At the r2SCAN+rVV10 level, La2Bi4O9(100) surface (space group C2) (remark: the crystal distorts in a learned potential) shows a surface EA (semi-local DFT) of 2.46 eV and a VBM depth below vacuum (semi-local functional) of 4.30 eV.